First-principles data

disodium sulfite [P-3] by LAK -> lattice parameter a 5.416 Å, length of lattice vector c 6.001 Å [experiment: a = 5.44, c = 6.13 Å (G3_2)]
Ca5Cr3O12Cl [P63] by r2SCAN+U -> root-mean-square displacement of oxygen along the c axis at 298 K 0.104 Å, rms displacement of O perpendicular to c at 298 K 0.118 Å
HgGaSeBr [P3m1] by r2SCAN+rVV10 shifted to the HSE06 gap -> refractive index extrapolated to infinite wavelength 2.50, optical dielectric constant 6.26, refractive index at 589 nm 2.82, birefringence in the long-wavelength limit 0.013, Δn at 589 nm 0.010, direct absorption onset at α = 1 μm⁻¹ 2.38 eV
NiSbO4 [Cmmm] by r²SCAN -> ρ_calc 6.48 g/cm^3, energy above the convex hull of competing phases 79 meV/atom, cohesion energy 4.38 eV/atom, total DOS at the Fermi energy 0.23 per eV per atom
K2NaPuF6 [P21/c] by HSE06 -> theoretical electronic band gap 3.93 eV
C4H6FKN2O6S [P-1] by r2SCAN+rVV10 -> hull distance 135 meV/atom, cohesion energy 4.59 eV/atom, ρ_calc 2.11 g/cm^3
thortveitite-type dicalcium diarsenate by HSE06 -> theoretical smallest direct gap 5.71 eV, theoretical band-gap energy (incl. SOC) 5.71 eV
Ti3V2O9 [C2/c] by r2SCAN+U -> mean atomic volume 10.4 Å³/atom
NiSn2Te2F2 [P-4m2] by r²SCAN -> imaginary part of the interband dielectric function at 0.5 eV 19, imaginary part of the interband dielectric function at 0.75 eV 5.2, imaginary part of the interband dielectric function at 1 eV 1.9, imaginary part of the interband dielectric function at 1.25 eV 1.6, imaginary part of the interband dielectric function at 1.5 eV 4.3, imaginary part of the interband dielectric function at 2 eV 11
Zr2TiN3 [I4/mmm] by r²SCAN -> bare conduction-electron plasma energy E_p 7.08 eV, smallest eigenvalue of the unscreened plasma frequency tensor 4.77 eV, first (lowest) plasmon energy 3.07 eV, optical transparency window width ΔE above the plasmon 0.00 eV, −ε_1/ε_2 at 633 nm 3.5, solar absorptance of an opaque sample 21 %
Ba2GaSn3 [Pmm2] by r²SCAN -> ⟨ε_2^inter⟩ (800–2500 nm) 20
InAl2Cl8 [C2/m] by HSE06 -> highest In on-site moment magnitude within atom-centered spheres 0.35 μ_B
BIBO (BIBO) by r2SCAN0 -> formation energy from the elements -2.32 eV/atom
Zr4CN [Cmmm], -2% biaxial strain in the (010) plane by TPSS -> mean atomic volume 16.1 Å³/atom
Ac2MgRuO6 [Fm-3m] by r²SCAN -> effective density of states in the valence band at 300 K 8.8e+20 per cm³, E(VB) − E(VB−1) in the spin channel of the valence-band maximum 2.29 eV, ΔE to VB top of opposite spin 0.48 eV
Ge2P2S6 [Pc], electrons by HSE06+SOC -> highest power factor normalised by the relaxation time at 300 K 7.6 ×10¹⁰ W/(m K² s), highest power factor normalised by the relaxation time at 600 K 16 ×10¹⁰ W/(m K² s), highest power factor normalised by the relaxation time at 900 K 21 ×10¹⁰ W/(m K² s)